Calculated properties

PBEsol gives Tl3Au4Te3 in P-1, #2 a conventional cell volume of 554.2 Å³, a number of atoms in the cell of 20 and a volume per atom of 27.71 Å³. r2SCAN gives ThCoAl2P in I4mm, #107 a conventional cell volume of 173.6 Å³ and a number of atoms in the cell of 10.